Simulation summary

YCrSbO₆ (P3̄1c) by r2SCAN+U => mean spins with what they induce (Cr) 2 μB
RbLiFe₂I₈ (P3̄) by r2SCAN+U+rVV10 => mean spins with what they induce (Fe) 5 μB
Zr₂MnAl (P4/mmm) by r²SCAN => mean spins with what they induce (Mn) 2.84 μB
TiV₄Si₃ (I4/mcm) by r²SCAN (remark: With all its spins parallel, the crystal lies 6.3 meV per spin above this order in r2SCAN, which is far less than in the model. So its spins don't follow the model, and none of these values can be relied on) => mean spins with what they induce (V) 0.91 μB
Co2HfSi (Cmcm) by r²SCAN => mean spins with what they induce (Co) 0.98 μB
α-MnC₂O₄·2H₂O by r2SCAN+U+rVV10 => mean spins with what they induce (Mn) 5 μB
SrCaCrNbO6 (Pc) by r2SCAN+U => mean spins with what they induce (Cr) 3 μB
β-Ni2As2O7 (C2/m) by r2SCAN+U => mean spins with what they induce (Ni) 2 μB
FrCrN₂ (Fd3̄m) by r²SCAN => mean spins with what they induce (Cr) 1 μB
Pt2GaCrO8 (Cmmm) by r²SCAN => mean spins with what they induce (Cr) 1.14 μB
Ca₂TaMoO₆ (P2₁/c) by r2SCAN+U => mean spins with what they induce (Mo) 3 μB
Ca2Fe2O5 (Pbam) by r²SCAN => mean spins with what they induce (Fe) 4.6 μB
Cr₂VO₅ (I4₁/amd) by r2SCAN+U => mean spins with what they induce (Cr) 3 μB, mean spins with what they induce (V) 1 μB
Zn3Cr3O8 (R-3m) by r²SCAN => mean spins with what they induce (Cr) 2.66 μB
LuFe₂O₄ (C2/m) by r²SCAN => mean spins with what they induce (Fe) 4.36 μB
BiCoO(AsO₄) (P1̄) by r2SCAN+U => mean spins with what they induce (Co) 3 μB
Rb₃LiCo₂Br₈ (P3̄m1) by r2SCAN+U+rVV10 => mean spins with what they induce (Co) 3 μB
MgFeP (P4/nmm) by r²SCAN => mean spins with what they induce (Fe) 2.93 μB
Ni₃Ir₂Pt₂ (C2/m) by r²SCAN => mean spins with what they induce (Ir) 0.46 μB, mean spins with what they induce (Pt) 0.27 μB
BaNi₃V₂O₈(OH)₂ (R3̄m) by r2SCAN+U (remark: Some of its fitted couplings may be false, so none of these values can be relied on) => mean spins with what they induce (Ni) 2 μB
Li₄Ag₃SrF₁₂ (Im3̄) by r²SCAN => mean spins with what they induce (Ag) 1 μB
TiMnSb (Pnma) by r²SCAN => mean spins with what they induce (Mn) 2.02 μB
erythrosiderite (K₂FeCl₅·H₂O) by r2SCAN+U => mean spins with what they induce (Fe) 5 μB
Na₅MnO₄ (Pmn2₁) by r2SCAN+U => mean spins with what they induce (Mn) 4 μB
Li4CoPoO6 (C2) by r2SCAN+U => mean spins with what they induce (Co) 3 μB
Sr₂BiFeO₅ (Cmc2₁) by r²SCAN => mean spins with what they induce (Fe) 4.81 μB
AlTaVO₆ (P4₂nm) by r2SCAN+U => mean spins with what they induce (V) 1 μB
Ba2NiTaO6 (Fm-3m) by r²SCAN => mean spins with what they induce (Ni) 1 μB
LiAc₃Cr₂O₉ (C2) by r2SCAN+U (remark: Some of its fitted couplings may be false, so none of these values can be relied on) => mean spins with what they induce (Cr) 2 μB
Cs₂LiVF₆ (C2/m) by r2SCAN+U => mean spins with what they induce (V) 2 μB
SrVSi₂O₇ (Cmcm) by r2SCAN+U => mean spins with what they induce (V) 1 μB
K2CoO3 (Cmcm) by r²SCAN => mean spins with what they induce (Co) 2.9 μB